ordered GeZr0.5Ti0.5O3 in #107 by GGA-PBEsol -> unit-cell volume (20 atoms) 264.0 Å³
Zr8Al in #139 by r²SCAN -> unit cell volume 402.3 Å³, number of formula units Z 2